* Ag5Ga3Te8 (P-4): DFT-r2SCAN net magnetization 0.00 μB/atom
* FeNiPt2 (P4/mmm): DFT-r2SCAN net magnetization 1.21 μB/atom
* Li3Nb3Mo4B20 (Imm2): DFT-r2SCAN net magnetization 0.00 μB/atom
* SrGa2UCl8 (P2/m): r2SCAN+rVV10 net magnetization 0.17 μB/atom
* Rh3TlAl2 (P4/mmm): DFT-PBEsol net magnetization 0.00 μB/atom
* CoCu2 (C2/m), lattice fixed to that of IrCu2: DFT (LDA) net magnetization 0.53 μB/atom
* SnVF5 (Immm), ferromagnetic (110) planes stacked antiferromagnetically: DFT-PBEsol net magnetization 0.00 μB/atom
* D022 VNi3: r2SCAN+rVV10 net magnetization 0.00 μB/atom
* RhNi3 (1 1 1) (Pm-3m), 8.2 Å thin film: rVV10 net magnetization 0.79 μB/atom
* Be3Ti4N6 (P-6m2): DFT-r2SCAN net magnetization 0.00 μB/atom
* Rb4P3 (Cmcm): r2SCAN+rVV10 net magnetization 0.00 μB/atom
* Ag2BeSnSe4 (I-4): DFT-r2SCAN net magnetization 0.00 μB/atom
* MgNiO2 (P4/mmm): LDA+SOC net magnetization 0.00 μB/atom
* ordered TaReS3.5Se0.5 (P3m1): DFT (LDA) net magnetization 0.00 μB/atom
* EuBiO2(NO3) (Cm): DFT-r2SCAN net magnetization 0.88 μB/atom
* MnIrO4 (P2_1): DFT (LDA) net magnetization 0.39 μB/atom
* chalcopyrite AgGaSe2 (I-42d): HSE06+D3 net magnetization 0.00 μB/atom
* NiRhIr (C2/m): DFT-r2SCAN net magnetization 0.34 μB/atom
* Ta3CrB8 (P6/mmm): DFT-r2SCAN net magnetization 0.00 μB/atom
* La6MnZnN2 (I4/mmm), -1.2% biaxial strain in the (110) plane: DFT-PBEsol net magnetization 0.34 μB/atom
* La4RhInGe4 (C2/m): DFT-r2SCAN net magnetization 0.03 μB/atom
* Y2GaSi (Amm2): DFT-r2SCAN net magnetization 0.00 μB/atom
* D88 pentavanadium trisilicide: DFT-PBEsol net magnetization 0.00 μB/atom
* CdI2-type manganous iodide: RPBE (remark: in its own antiferromagnetic order) net magnetization 0.00 μB/atom